DFT results

r2SCAN+rVV10 run on K3La3HfTe8 (space group R-3m) finished: calculated least direct gap = 1.43 eV, calculated band gap with spin-orbit coupling = 1.16 eV
r2SCAN run on Mg2ScO2(PO4) (space group C2/c) finished: energy above hull = 81 meV/atom, cohesive energy = 5.82 eV/atom, density = 3.20 g/cm³
r2SCAN run on BAlAs2 (space group Pmm2), -3% biaxial strain in the (001) plane finished: calculated smallest direct gap = 0.580 eV
r2SCAN+rVV10 run on zircon DyVO4 finished: density = 5.85 g/cm³, energy above competing phases = -193 meV/atom